Computed values

compound  symmetry  theory  result
Sr-Ag-Au-Ga compound Sr2AgAu4Ga3  P-4m2  r2SCAN  ΔE_hull 23 meV per atom; cohesion energy 3.44 eV per atom; density of states at the Fermi energy 0.40 per eV per atom; unrenormalized Sommerfeld coefficient γ0 9.5 mJ/(mol K²); density ρ 9.74 g cm⁻³; DFT+SOC formation energy -0.587 eV per atom
Ni-Cu-Zn compound Ni5Cu2Zn5  C2/m  r2SCAN  ΔE_hull 61 meV per atom; cohesion energy 3.35 eV per atom; density of states at the Fermi energy 0.42 per eV per atom; unrenormalized Sommerfeld coefficient γ0 11.9 mJ/(mol K²); density ρ 8.92 g cm⁻³